DFT results

At the r2SCAN+D3(BJ)-ATM level, ilmenite-type ZnTiO3 [R-3] shows a unit cell volume (hexagonal axes, Z = 6) of 306.9 Å³.

At the HSE06 level, ordered In0.75Al0.25As [I-42m] shows a unit cell volume of 430.6 Å³ and a number of atoms in the cell of 16.

At the r2SCAN level, KO3Ru [R-3m] shows a unit cell volume (hexagonal axes) of 425.5 Å³ and a number of formula units Z of 6.

At the r2SCAN level, CsCu2Se4V [Pma2] shows a unit cell volume (16 atoms) of 477.6 Å³.

According to AM05, YScNi4Ga2 [P-6m2] has a unit cell volume of 119.3 Å³, a number of atoms in the cell of 8 and a volume per atom of 14.91 Å³.

According to r2SCAN, AuHfO5Sc [P21] has a unit cell volume of 390.7 Å³, a number of formula units Z of 4 and a volume per atom of 12.21 Å³.

At the AM05 level, Cd2Sb2Sr [P-3m1] shows a unit cell volume of 150.2 Å³ and a number of formula units Z of 1.

At the PBEsol level, Al2O7Si2 [C2/m] shows a unit cell volume of 215.6 Å³ and a number of atoms in the cell of 22.

At the PBEsol level, CuSScSe [C2/m] shows a unit cell volume of 301.3 Å³ and a number of atoms in the cell of 16.

At the HSE06+D3 level, IN3O3Ru [P63mc] shows a unit cell volume (16 atoms) of 343.8 Å³ and a volume per atom of 21.48 Å³.

According to r2SCAN+rVV10, As2Ba2Mn2O [P63/mmc] has a unit cell volume (Z = 2) of 332.9 Å³.

According to PET-OMat-S (machine-learned potential), HfIn4Pd5 [P4/mmm] has a unit cell volume (10 atoms) of 182.7 Å³.